DFT results

As$_2$O$_3$ (P2$_1$), (10$\bar{5}$) surface, outermost layer O, subsurface AsO$_2$ by r2SCAN+rVV10 → empty surface states below conduction bottom 0.58 eV, tensile surface stress averaged over directions 0.1 N/m
Ruddlesden-Popper Rb$_3$Cd$_2$Cl$_7$ by r2SCAN+rVV10 → formation energy -1.90 eV/atom
Bi$_5$O$_7$(NO$_3$) (P2$_1$/c), missing Bi atom (V$_\text{Bi}$), 4e (0.3, 0.56, 0.41), μ$_i$ from equilibrium with the host's decomposition phases by r2SCAN with HSE06 band edges → formation energy with Fermi level at valence band top (charge -3) 7.67 eV
RuPtAl2 (Fm-3m) by DFT-r2SCAN → electrons per atom (filled shells, Ru 4d) 7.7, band centre from the Fermi level (filled shells, Ru 4d) -3.07 eV, electrons per atom (filled shells, Pt 5d) 9.0, band centre from the Fermi level (filled shells, Pt 5d) -5.29 eV, electrons per atom (filled shells, Al 3p) 2.1, band centre from the Fermi level (filled shells, Al 3p) -5.34 eV